Q: What does r2SCAN+rVV10 give for the GaP (100) (F-43m)/WO3 (001) (P4/nmm) interface?
A: The work of separation is 1.18 J/m^2, the shortest interfacial contact distance is 1.91 Å and the interface dipole (ID) is -0.165 eV.

Q: What does HSE06 give for interstitial Cr in ZrO2 (P42/nmc) (remark: further charges may be stable)?
A: The transition level ε(4+/5+) measured from the VBM is 1.27 eV, the transition level ε(4+/5+) measured down from the CBM is 4.44 eV, the transition level ε(3+/4+) measured from the VBM is 1.43 eV, the transition level ε(3+/4+) measured down from the CBM is 4.29 eV, the transition level ε(+/3+) measured from the VBM is 3.91 eV and the transition level ε(+/3+) measured down from the CBM is 1.81 eV.

Task: estimate the PBEsol result for VCo2 (Immm, No. 71) (at the lattice parameters of WCo2).
Answer: DOS within ~0.2 eV of EF 1.513 states/eV per atom, Fermi-surface average of vF 2.308 10⁵ m/s, spin polarisation of the electronic states near the Fermi level -37.18 % and highest spin magnetic moment among all atomic sites 1.050 μ_B

Task: estimate the r2SCAN+rVV10 shifted to the HSE06 gap result for Li2SeO3 (P-1, No. 2).
Answer: direct absorption onset at α = 1 μm⁻¹ 6.02 eV, calculated absorption onset energy minus bandgap 0.38 eV, direct absorption onset at α = 10 μm⁻¹ 6.09 eV, coefficient of direct absorption for 589 nm light 0.00 per μm and ideal solar cell efficiency for a 0.5 μm thick absorber with direct absorption only 0.0 %

Q: What does HSE06 give for Ce4US10 (I4/m, No. 87)?
A: The calculated band gap Eg is 1.53 eV.

Q: What does PBEsol give for BaPtF (R-3m, No. 166)?
A: The lowest zone-center optical phonon frequency (negative if imaginary) is 54.49 cm-1, the average lattice thermal conductivity at 300 K is 5.852 W m⁻¹ K⁻¹, the lattice thermal conductivity κ⊥ (normal to c) at 300 K is 7.576 W m⁻¹ K⁻¹, the lattice contribution to the c-axis thermal conductivity at 300 K is 2.404 W m⁻¹ K⁻¹ and the mean phonon thermal conductivity κph at 300 K, excluding phonon-isotope scattering is 5.881 W m⁻¹ K⁻¹.

Task: estimate the the RPA on formation and cohesion (on r2SCAN's orbitals) result for Os3CuAl6 (P4/mmm).
Answer: ΔEf^RPA -0.48 eV per atom and RPA atomization energy per atom 5.35 eV per atom

Q: What does r2SCAN give for Ni3IrB2 (C2/m)?
A: The incompressibility is 237 GPa.

Q: What does r2SCAN+U+rVV10 give for falottaite (MnC2O4·3H2O)?
A: The maximum local spin magnetic moment μ_spin within a sphere is 4.26 μ_B and the energy of the lowest competing magnetic order relative to the lowest altermagnetic order is -5.0 meV per magnetic atom.

Task: estimate the r2SCAN result for NbRuSi (Ima2).
Answer: minimum Ru–Si interatomic distance 2.44 Å and minimum Nb–Si interatomic distance 2.57 Å

Task: estimate the MACE-MPA-0 (machine-learned potential) result for CdHg2Zn2S5 (I-4m2, No. 119) (remark: without LO-TO splitting).
Answer: ω_max(Γ) 278 cm-1

Task: estimate the r2SCAN result for Ba(ClO3)2 (Fdd2, No. 43).
Answer: max. longitudinal piezo coefficient e 0.15 C/m², maximum longitudinal piezoelectric strain coefficient 5.7 pC/N, maximum shear piezoelectric coefficient d 17.8 pC/N, hydrostatic charge coefficient dh (absolute value) 0.0 pC/N, largest longitudinal open-circuit electric field per unit uniaxial stress 96.3 mV m/N and largest electromechanical coupling k_t² 0.7 %